According to r2SCAN meta-GGA, RbKLiAlH₆ (R-3m) has a B0 of 27 GPa. According to r2SCAN meta-GGA, intermetallic NbVW₂ (F-43m) has a DOS(EF) of 0.82 per eV per atom.